{"formula": "α-Ti", "sg": "P63/mmc", "xc": "r2SCAN", "thermal pressure coefficient along the a axis at 300 K [MPa/K]": 2.8, "∂Pb/∂T at constant strain at 300 K [MPa/K]": 2.8, "thermal pressure coefficient along the c axis at 300 K [MPa/K]": 2.1}